{"formula": "Ga3 Ge2 O14 Sr3 Ta1", "sg": "P321, #150", "xc": "r2SCAN", "remark": "signs depend on the cell's orientation", "electronic part of the linear electro-optic coefficient r11 [pm/V]": 0.39, "electronic part of the linear electro-optic coefficient r41 [pm/V]": 0.00}
{"formula": "O1 S1 Zr1", "sg": "P213, #198", "xc": "r2SCAN", "remark": "signs depend on the cell's orientation", "electronic part of the linear electro-optic coefficient r41 [pm/V]": -1.90}
{"formula": "ordered Sr0.25Ca0.75HfO3", "sg": "Pm, #6", "xc": "r2SCAN", "remark": "signs depend on the cell's orientation", "electronic part of the linear electro-optic coefficient r11 [pm/V]": -0.10, "electronic part of the linear electro-optic coefficient r62 [pm/V]": 0.04, "electronic part of the linear electro-optic coefficient r42 [pm/V]": -0.02, "electronic part of the linear electro-optic coefficient r31 [pm/V]": 0.03, "electronic part of the linear electro-optic coefficient r53 [pm/V]": 0.03, "electronic part of the linear electro-optic coefficient r51 [pm/V]": 0.00}
{"formula": "S1 Se2", "sg": "C2, #5", "xc": "r2SCAN and r2SCAN+rVV10", "remark": "signs depend on the cell's orientation", "electronic part of the linear electro-optic coefficient r61 [pm/V]": 10.9, "electronic part of the linear electro-optic coefficient r12 [pm/V]": 9.43, "electronic part of the linear electro-optic coefficient r22 [pm/V]": -4.65, "electronic part of the linear electro-optic coefficient r43 [pm/V]": 1.60, "electronic part of the linear electro-optic coefficient r63 [pm/V]": 0.83, "electronic part of the linear electro-optic coefficient r32 [pm/V]": 0.89}